Computed values

Calculations on SrCa2Ga4 in Immm (+2.4% biaxial strain in the (001) plane) with PBEsol yield a volume of 26.2 Å³ per atom.

With r²SCAN, we obtain for Ge₃P₄ in P4̄3m a highest phonon frequency of 392 cm-1, a highest longitudinal phonon frequency at gamma of 386 cm-1, a mean phonon frequency of 241 cm-1, a Debye temperature of the mean phonon frequency of 462 K, a widest phonon gap of 18 cm-1 and a zero point energy of 44.8 meV/atom.

Calculations on AuLi₂Sb in F4̄3m with r²SCAN yield a states at the Fermi level of 0.049 per eV per atom.

Calculations on CoCs₂SiO₄ in Cmc2₁ with r2SCAN+U yield a percent change of axes for 1 percent of volume (a) of 0.15, a percent change of axes for 1 percent of volume (b) of 0.58 and a percent change of axes for 1 percent of volume (c) of 0.27.

Calculations on InLiGeF₆ in P312 with LC-ωPBE yield a lowest optical phonon at the zone centre (negative if imaginary) of 40.96 cm⁻¹.

With r²SCAN, we obtain for Al₂Mn₃Si₃ in P1̄ a net moment of 0.00 μB per atom.

With r2SCAN+rVV10 with HSE06 band edges, we obtain for cubic LaAlO₃(110) on top of zinc-blende BN(110) a valence offset (film less substrate) of -1.88 eV and a conduction offset (film less substrate) of -2.80 eV.

With r2SCAN+rVV10, we obtain for NbP₂Se₆ in P1 a mean Bader charge (Nb) of 1.65 e, a mean Bader charge (P) of 0.40 e and a mean Bader charge (Se) of -0.41 e.